La2Ni2Zn (space group Cmmm)
functional: DFT-r2SCAN
absorption cross section per particle volume (C_abs/V) for a small sphere immersed in water, 400 to 700 nm: 18 μm²/μm³
absorption cross section per particle volume (C_abs/V) for a small sphere immersed in water, 700 to 1350 nm: 4.8 μm²/μm³

tetragonal Ba2MgAu3Al4 (space group P-4m2, #115)
functional: DFT-r2SCAN
absorption cross section per particle volume (C_abs/V) for a small sphere immersed in water, 400 to 700 nm: 23 μm²/μm³
absorption cross section per particle volume (C_abs/V) for a small sphere immersed in water, 700 to 1350 nm: 6.2 μm²/μm³

tetragonal ordered Hf2.5Ti0.5In2 (space group P4/mmm, #123)
functional: DFT-r2SCAN
absorption cross section per particle volume (C_abs/V) for a small sphere immersed in water, 400 to 700 nm: 14 μm²/μm³
absorption cross section per particle volume (C_abs/V) for a small sphere immersed in water, 700 to 1350 nm: 6.1 μm²/μm³

tetragonal Ti4Co5Ga (space group P4/mmm, #123)
functional: DFT-r2SCAN
absorption cross section per particle volume (C_abs/V) for a small sphere immersed in water, 400 to 700 nm: 8.0 μm²/μm³
absorption cross section per particle volume (C_abs/V) for a small sphere immersed in water, 700 to 1350 nm: 5.1 μm²/μm³

orthorhombic Mg5Rh2Ag (space group Pbam, #55)
functional: DFT-r2SCAN
absorption cross section per particle volume (C_abs/V) for a small sphere immersed in water, 400 to 700 nm: 19 μm²/μm³
absorption cross section per particle volume (C_abs/V) for a small sphere immersed in water, 700 to 1350 nm: 6.5 μm²/μm³

cubic BaSrMgGa (space group F-43m, #216)
functional: DFT-r2SCAN
absorption cross section per particle volume (C_abs/V) for a small sphere immersed in water, 400 to 700 nm: 30 μm²/μm³
absorption cross section per particle volume (C_abs/V) for a small sphere immersed in water, 700 to 1350 nm: 6.6 μm²/μm³

orthorhombic BaAuZn2Al (space group Imm2, #44)
functional: DFT-r2SCAN
absorption cross section per particle volume (C_abs/V) for a small sphere immersed in water, 400 to 700 nm: 20 μm²/μm³
absorption cross section per particle volume (C_abs/V) for a small sphere immersed in water, 700 to 1350 nm: 4.2 μm²/μm³

trigonal YAcCu2Ge2 (space group P-3m1, #164)
functional: DFT-r2SCAN
absorption cross section per particle volume (C_abs/V) for a small sphere immersed in water, 400 to 700 nm: 17 μm²/μm³
absorption cross section per particle volume (C_abs/V) for a small sphere immersed in water, 700 to 1350 nm: 4.7 μm²/μm³

tetragonal SrCu2Sn2 (space group I4/mmm, #139)
functional: DFT-r2SCAN
absorption cross section per particle volume (C_abs/V) for a small sphere immersed in water, 400 to 700 nm: 16 μm²/μm³
absorption cross section per particle volume (C_abs/V) for a small sphere immersed in water, 700 to 1350 nm: 11 μm²/μm³

hexagonal MgZrAu2Ga2 (space group P-6m2, #187)
functional: DFT-r2SCAN
absorption cross section per particle volume (C_abs/V) for a small sphere immersed in water, 400 to 700 nm: 14 μm²/μm³
absorption cross section per particle volume (C_abs/V) for a small sphere immersed in water, 700 to 1350 nm: 6.1 μm²/μm³

Y6Ge2SiSe3 (space group C2/m)
functional: r2SCAN+rVV10
absorption cross section per particle volume (C_abs/V) for a small sphere immersed in water, 400 to 700 nm: 16 μm²/μm³
absorption cross section per particle volume (C_abs/V) for a small sphere immersed in water, 700 to 1350 nm: 6.6 μm²/μm³

monoclinic NiPt5Zn6 (space group P2/m, #10)
functional: DFT-r2SCAN
absorption cross section per particle volume (C_abs/V) for a small sphere immersed in water, 400 to 700 nm: 19 μm²/μm³
absorption cross section per particle volume (C_abs/V) for a small sphere immersed in water, 700 to 1350 nm: 5.7 μm²/μm³